Computed values

Within r2SCAN+rVV10, GeScTe3 (space group R-3, rhombohedral) is found to have a net moment of 0.00 μB per formula unit.
Within HSE, GeMn2Pt (space group P4/mmm, tetragonal) (remark: other calculations of this phase find no net moment) is found to have a total spin moment of 8.55 μB per formula unit.
Within PBEsol+SOC, Ba2NiPdSb2 (space group P-6m2, hexagonal) is found to have a magnetic moment of 0.28 μB/formula unit.
orthoferrite FeO3Tm was studied in GGA-PBEsol (remark: in its own antiferromagnetic order; 4f moments left out), where its total spin moment equals 0.00 μB per formula unit.